Simulation summary

intermetallic Sc$_3$Pd$_4$Sn$_4$ [Immm] / DFT (r2SCAN) / unit cell volume (Z = 2) 442.6 Å³
cesium thallium fluoride CsTl$_4$F$_5$ [P2$_1$/m] / DFT (r2SCAN) / unit cell volume 486.8 Å³ / number of formula units Z 2
Dy$_2$O$_2$Te [I4/mmm] / CHGNet 0.3.0 (machine-learned potential) / cell volume 192.0 Å³ / number of atoms in the cell 10
rubidium sodium magnesium oxide RbNaMgO$_2$ [C2/c] / hybrid DFT (HSE06) / cell volume (Z = 4) 318.4 Å³
lanthanum iridium aluminum silicide La$_2$Ir$_3$AlSi$_4$ [P$\bar{4}$m2] / DFT (r2SCAN) / volume of the conventional unit cell 179.9 Å³ / number of atoms in the cell 10
intermetallic Ba$_2$Pt$_2$In [C2/c] / DFT (r2SCAN) / unit-cell volume 552.8 Å³ / number of atoms in the cell 20 / volume per atom 27.64 Å³
intermetallic TaIr$_3$ [Pmmn] / OFR2 / volume of the unit cell (8 atoms) 118.3 Å³
molybdenum boride Mo$_3$B$_4$ [Immm] / DFT (PBEsol) / cell volume V (Z = 2) 132.8 Å³